Simulation summary

DFT-HSE06 predicts that Sr3TeO6 (tristrontium tellurate) (P2_1/c) has a calculated band gap E_g of 5.2 eV.